Benchmark for PbCrO3 (Pm-3m)

Curie-Weiss temperature: expt.: -240 K | calculated: r2SCAN 315 K